Calculated properties

r2SCAN+rVV10 with HSE06 band edges run on MgGeTe2 (space group R-3m), Ga on Ge's site (remark: further charges may be stable) finished: ZPL of the conduction-band-to-defect transition (initial charge state 0) = 0.34 eV, reorganisation energy λ for electron capture by a centre of charge 0 = 0.16 eV
r2SCAN with HSE06 band edges run on ordered Ga0.25Al0.75N (space group Pm), C_N, 1a (0.39, 0, 1.0) finished: ZPL of the conduction-band-to-defect transition (initial charge state 0) = 3.28 eV, reorganisation energy λ for electron capture by a centre of charge 0 = 0.73 eV, average phonon energy ⟨ħω⟩ for electron trapping at a defect of charge 0 = 78 meV, lower bound on the Huang–Rhys factor S for electron capture in charge state 0 = 9.4, Eem (radiative e⁻ capture, initial charge 0) = 2.54 eV
r2SCAN with HSE06 band edges run on SrYF5 (space group C2/c), Li_Sr (remark: further charges may be stable) finished: ZPL of the conduction-band-to-defect transition (initial charge state 0) = 7.00 eV, reorganisation energy λ for electron capture by a centre of charge 0 = 3.63 eV, average phonon energy ⟨ħω⟩ for electron trapping at a defect of charge 0 = 29 meV, lower bound on the Huang–Rhys factor S for electron capture in charge state 0 = 124.4, classical NMP barrier (e⁻ capture, initial charge state 0) = 0.78 eV, Eem (radiative e⁻ capture, initial charge 0) = 3.37 eV
r2SCAN with HSE06 band edges run on MgSiAsP (space group Cc), Fe_Mg finished: ZPL of the conduction-band-to-defect transition (initial charge state +1) = 1.46 eV, reorganisation energy λ for electron capture by a centre of charge +1 = 0.12 eV, Eem (radiative e⁻ capture, initial charge +1) = 1.34 eV, PL FWHM (300 K, electron capture, initial charge +1) = 0.19 eV
r2SCAN with HSE06 band edges run on NaSn2(PO4)3 (space group R-3c), V_O, frac. coords [0.02, 0.19, 0.91], Wyckoff symbol 36f (remark: further charges may be stable) finished: zero-phonon line for hole capture in charge state +1 = 2.76 eV
r2SCAN with HSE06 band edges run on Y3O4Br (space group Cmcm), interstitial Y finished: zero-phonon line for hole capture in charge state +2 = 4.31 eV, reorganization energy for hole capture by the q = +2 defect = 0.97 eV, average vibrational quantum for hole capture by a center of charge +2 = 54 meV, Huang–Rhys factor S (lower bound, hole capture, q = +2) = 18.2, free-to-bound emission peak (radiative hole capture, initial q = +2) = 3.34 eV
r2SCAN with HSE06 band edges run on baddeleyite-type hafnium oxide, Al_i (remark: further charges may be stable) finished: zero-phonon line for hole capture in charge state +1 = 4.19 eV, reorganization energy for hole capture by the q = +1 defect = 1.53 eV, free-to-bound emission peak (radiative hole capture, initial q = +1) = 2.66 eV, photoluminescence linewidth at 300 K for recombination of a valence-band hole with the defect in charge state +1 = 0.77 eV
r2SCAN with HSE06 band edges run on dolomite-type BaTi(BO3)2 (space group R-3), La on Ba's site (remark: further charges may be stable; The perfect crystal gains by a distortion that a defect or a carrier set off in another calculation, so it is probably unstable at 0 K, and these numbers are for the undistorted form) finished: zero-phonon line for hole capture in charge state 0 = 3.34 eV, reorganization energy for hole capture by the q = 0 defect = 0.94 eV, average vibrational quantum for hole capture by a center of charge 0 = 95 meV, classical nonradiative hole-trapping barrier (defect charge 0 before capture) = 1.55 eV, free-to-bound emission peak (radiative hole capture, initial q = 0) = 2.41 eV, photoluminescence linewidth at 300 K for recombination of a valence-band hole with the defect in charge state 0 = 0.72 eV
r2SCAN with HSE06 band edges run on Sr2(CN2)Cl2 (space group C2/m), Co_Sr (remark: further charges may be stable) finished: zero-phonon line for hole capture in charge state -1 = 3.23 eV, reorganization energy for hole capture by the q = -1 defect = 0.76 eV, average vibrational quantum for hole capture by a center of charge -1 = 88 meV, classical nonradiative hole-trapping barrier (defect charge -1 before capture) = 2.02 eV, free-to-bound emission peak (radiative hole capture, initial q = -1) = 2.47 eV, photoluminescence linewidth at 300 K for recombination of a valence-band hole with the defect in charge state -1 = 0.63 eV
r2SCAN with HSE06 band edges run on Ca2SnO4 (space group Pbam), Al on Sn's site finished: ZPL of the conduction-band-to-defect transition (initial charge state 0) = 3.28 eV, average phonon energy ⟨ħω⟩ for electron trapping at a defect of charge 0 = 58 meV
r2SCAN with HSE06 band edges run on ABW-type RbAlSiO4, V_Rb (remark: further charges may be stable) finished: ZPL of the conduction-band-to-defect transition (initial charge state 0) = 4.73 eV, reorganisation energy λ for electron capture by a centre of charge 0 = 1.38 eV, average phonon energy ⟨ħω⟩ for electron trapping at a defect of charge 0 = 81 meV, lower bound on the Huang–Rhys factor S for electron capture in charge state 0 = 17.2, classical NMP barrier (e⁻ capture, initial charge state 0) = 2.02 eV, Eem (radiative e⁻ capture, initial charge 0) = 3.35 eV
r2SCAN with HSE06 band edges run on Ca2NF (space group Fd-3m), O on N's site (remark: further charges may be stable) finished: zero-phonon line for hole capture in charge state -1 = 2.23 eV, reorganization energy for hole capture by the q = -1 defect = 0.80 eV, average vibrational quantum for hole capture by a center of charge -1 = 33 meV, classical nonradiative hole-trapping barrier (defect charge -1 before capture) = 0.65 eV, free-to-bound emission peak (radiative hole capture, initial q = -1) = 1.44 eV, photoluminescence linewidth at 300 K for recombination of a valence-band hole with the defect in charge state -1 = 0.51 eV
r2SCAN with HSE06 band edges run on K3Cd2SbO6 (space group C2/m), K on Cd's site (remark: further charges may be stable) finished: ZPL of the conduction-band-to-defect transition (initial charge state 0) = 2.42 eV, reorganisation energy λ for electron capture by a centre of charge 0 = 0.93 eV, average phonon energy ⟨ħω⟩ for electron trapping at a defect of charge 0 = 49 meV, lower bound on the Huang–Rhys factor S for electron capture in charge state 0 = 19.0, classical NMP barrier (e⁻ capture, initial charge state 0) = 0.60 eV, Eem (radiative e⁻ capture, initial charge 0) = 1.49 eV
r2SCAN with HSE06 band edges run on BaZn2(AsO4)2 (space group P21/c), Cr on Zn's site, site 4e at 0.08 0.69 0.06 (remark: further charges may be stable) finished: ZPL of the conduction-band-to-defect transition (initial charge state +2) = 3.19 eV, reorganisation energy λ for electron capture by a centre of charge +2 = 1.32 eV, average phonon energy ⟨ħω⟩ for electron trapping at a defect of charge +2 = 84 meV, classical NMP barrier (e⁻ capture, initial charge state +2) = 0.66 eV, Eem (radiative e⁻ capture, initial charge +2) = 1.87 eV, PL FWHM (300 K, electron capture, initial charge +2) = 0.81 eV
r2SCAN+rVV10 with HSE06 band edges run on PbC12N4H10Br2 (space group P-1), O on N's site, site 2i at 0.49 0.56 0.47 (remark: further charges may be stable) finished: ZPL of the conduction-band-to-defect transition (initial charge state +1) = 1.69 eV, classical NMP barrier (e⁻ capture, initial charge state +1) = 0.03 eV
r2SCAN with HSE06 band edges run on PrInO3 (space group Pnma), Pr vacancy finished: ZPL of the conduction-band-to-defect transition (initial charge state -2) = 2.59 eV, reorganisation energy λ for electron capture by a centre of charge -2 = 1.04 eV, average phonon energy ⟨ħω⟩ for electron trapping at a defect of charge -2 = 43 meV, lower bound on the Huang–Rhys factor S for electron capture in charge state -2 = 24.1, classical NMP barrier (e⁻ capture, initial charge state -2) = 0.58 eV, Eem (radiative e⁻ capture, initial charge -2) = 1.55 eV
DFT-HSE06 run on ordered Ga0.875Al0.125Sb (space group F-43m), Sb_i finished: ZPL of the conduction-band-to-defect transition (initial charge state +1) = 0.69 eV, reorganisation energy λ for electron capture by a centre of charge +1 = 0.15 eV, Eem (radiative e⁻ capture, initial charge +1) = 0.54 eV, PL FWHM (300 K, electron capture, initial charge +1) = 0.21 eV
r2SCAN with HSE06 band edges run on Mg3Al2Si3O12 (space group Ia-3d), B_Si (remark: further charges may be stable) finished: ZPL of the conduction-band-to-defect transition (initial charge state 0) = 5.31 eV, reorganisation energy λ for electron capture by a centre of charge 0 = 1.82 eV, average phonon energy ⟨ħω⟩ for electron trapping at a defect of charge 0 = 83 meV, lower bound on the Huang–Rhys factor S for electron capture in charge state 0 = 22.1, classical NMP barrier (e⁻ capture, initial charge state 0) = 1.67 eV, Eem (radiative e⁻ capture, initial charge 0) = 3.49 eV
r2SCAN+rVV10 with HSE06 band edges run on t-tellurium, F_Te finished: ZPL of the conduction-band-to-defect transition (initial charge state 0) = 0.40 eV, reorganisation energy λ for electron capture by a centre of charge 0 = 0.18 eV, average phonon energy ⟨ħω⟩ for electron trapping at a defect of charge 0 = 10 meV, lower bound on the Huang–Rhys factor S for electron capture in charge state 0 = 17.5, classical NMP barrier (e⁻ capture, initial charge state 0) = 0.07 eV
r2SCAN with HSE06 band edges run on Sr3Al2P4 (space group C2/c), C_P, frac. coords [0.16, 0.08, 0.58], Wyckoff symbol 8f finished: ZPL of the conduction-band-to-defect transition (initial charge state 0) = 1.39 eV, reorganisation energy λ for electron capture by a centre of charge 0 = 0.47 eV, average phonon energy ⟨ħω⟩ for electron trapping at a defect of charge 0 = 35 meV, lower bound on the Huang–Rhys factor S for electron capture in charge state 0 = 13.4, classical NMP barrier (e⁻ capture, initial charge state 0) = 0.46 eV, Eem (radiative e⁻ capture, initial charge 0) = 0.93 eV
r2SCAN+rVV10 with HSE06 band edges run on SnB2O3F2 (space group P31m), Sb_Sn (remark: further charges may be stable) finished: zero-phonon line for hole capture in charge state 0 = 3.51 eV, reorganization energy for hole capture by the q = 0 defect = 1.55 eV, average vibrational quantum for hole capture by a center of charge 0 = 61 meV, Huang–Rhys factor S (lower bound, hole capture, q = 0) = 25.3, classical nonradiative hole-trapping barrier (defect charge 0 before capture) = 0.62 eV, free-to-bound emission peak (radiative hole capture, initial q = 0) = 1.96 eV
r2SCAN with HSE06 band edges run on Ba2Ca(BO3)2 (space group C2/m), Ca_Ba finished: ZPL of the conduction-band-to-defect transition (initial charge state +1) = 4.94 eV, reorganisation energy λ for electron capture by a centre of charge +1 = 1.22 eV, average phonon energy ⟨ħω⟩ for electron trapping at a defect of charge +1 = 78 meV, lower bound on the Huang–Rhys factor S for electron capture in charge state +1 = 15.6, classical NMP barrier (e⁻ capture, initial charge state +1) = 2.82 eV, Eem (radiative e⁻ capture, initial charge +1) = 3.72 eV
r2SCAN+rVV10 with HSE06 band edges run on HgBeTe2 (space group I-42d), Te vacancy finished: zero-phonon line for hole capture in charge state -1 = 1.15 eV, reorganization energy for hole capture by the q = -1 defect = 0.84 eV, average vibrational quantum for hole capture by a center of charge -1 = 10 meV, classical nonradiative hole-trapping barrier (defect charge -1 before capture) = 0.03 eV
r2SCAN+rVV10 with HSE06 band edges run on CuTiPSe5 (space group P-1), praseodymium incorporated on the copper sublattice, site 2i at 0.04 0.35 0.37 (remark: further charges may be stable) finished: ZPL of the conduction-band-to-defect transition (initial charge state +2) = 0.76 eV, reorganisation energy λ for electron capture by a centre of charge +2 = 0.18 eV, Eem (radiative e⁻ capture, initial charge +2) = 0.57 eV
DFT-HSE06 run on InNbO4 (space group P2/c), interstitial In finished: zero-phonon line for hole capture in charge state +2 = 3.70 eV, reorganization energy for hole capture by the q = +2 defect = 0.95 eV, average vibrational quantum for hole capture by a center of charge +2 = 79 meV, Huang–Rhys factor S (lower bound, hole capture, q = +2) = 12.1, classical nonradiative hole-trapping barrier (defect charge +2 before capture) = 1.99 eV, free-to-bound emission peak (radiative hole capture, initial q = +2) = 2.75 eV
r2SCAN with HSE06 band edges run on ScInS2 (space group R-3m), In_i finished: zero-phonon line for hole capture in charge state -1 = 0.46 eV, reorganization energy for hole capture by the q = -1 defect = 0.30 eV, average vibrational quantum for hole capture by a center of charge -1 = 15 meV, Huang–Rhys factor S (lower bound, hole capture, q = -1) = 20.7, classical nonradiative hole-trapping barrier (defect charge -1 before capture) = 0.02 eV
r2SCAN with HSE06 band edges run on GaAlF6 (space group R-3), Pm on Ga's site (remark: further charges may be stable) finished: ZPL of the conduction-band-to-defect transition (initial charge state +1) = 6.74 eV, reorganisation energy λ for electron capture by a centre of charge +1 = 2.53 eV, average phonon energy ⟨ħω⟩ for electron trapping at a defect of charge +1 = 59 meV, lower bound on the Huang–Rhys factor S for electron capture in charge state +1 = 42.7, Eem (radiative e⁻ capture, initial charge +1) = 4.22 eV
r2SCAN with HSE06 band edges run on BaPdTeO6 (space group P312), Pd on Ba's site (remark: further charges may be stable) finished: zero-phonon line for hole capture in charge state -1 = 2.38 eV, reorganization energy for hole capture by the q = -1 defect = 0.97 eV, free-to-bound emission peak (radiative hole capture, initial q = -1) = 1.41 eV, photoluminescence linewidth at 300 K for recombination of a valence-band hole with the defect in charge state -1 = 0.54 eV
r2SCAN+rVV10 with HSE06 band edges run on Ca2Bi2Se5 (space group P-3m1), Se on Bi's site (remark: further charges may be stable) finished: ZPL of the conduction-band-to-defect transition (initial charge state +1) = 0.85 eV, reorganisation energy λ for electron capture by a centre of charge +1 = 0.74 eV, average phonon energy ⟨ħω⟩ for electron trapping at a defect of charge +1 = 12 meV, lower bound on the Huang–Rhys factor S for electron capture in charge state +1 = 64.6, classical NMP barrier (e⁻ capture, initial charge state +1) = 0.00 eV
r2SCAN with HSE06 band edges run on boron carbide (space group Cm), H_C, 2a (0.57, 0, 0.92) finished: ZPL of the conduction-band-to-defect transition (initial charge state 0) = 2.68 eV, reorganisation energy λ for electron capture by a centre of charge 0 = 0.54 eV, average phonon energy ⟨ħω⟩ for electron trapping at a defect of charge 0 = 86 meV, lower bound on the Huang–Rhys factor S for electron capture in charge state 0 = 6.3, classical NMP barrier (e⁻ capture, initial charge state 0) = 2.11 eV, Eem (radiative e⁻ capture, initial charge 0) = 2.14 eV
r2SCAN with HSE06 band edges run on Ba2TiOF6 (space group Cc), H_i (remark: further charges may be stable) finished: zero-phonon line for hole capture in charge state 0 = 4.00 eV, reorganization energy for hole capture by the q = 0 defect = 1.29 eV, average vibrational quantum for hole capture by a center of charge 0 = 80 meV, Huang–Rhys factor S (lower bound, hole capture, q = 0) = 16.2, classical nonradiative hole-trapping barrier (defect charge 0 before capture) = 1.42 eV, free-to-bound emission peak (radiative hole capture, initial q = 0) = 2.71 eV
r2SCAN with HSE06 band edges run on CaZr(SO4)3 (space group R3c), V_O, Wyckoff 18b, (x, y, z) = (0.03, 0.21, 0.56) (remark: further charges may be stable) finished: ZPL of the conduction-band-to-defect transition (initial charge state +1) = 4.20 eV, reorganisation energy λ for electron capture by a centre of charge +1 = 2.13 eV, average phonon energy ⟨ħω⟩ for electron trapping at a defect of charge +1 = 84 meV, Eem (radiative e⁻ capture, initial charge +1) = 2.08 eV, PL FWHM (300 K, electron capture, initial charge +1) = 1.03 eV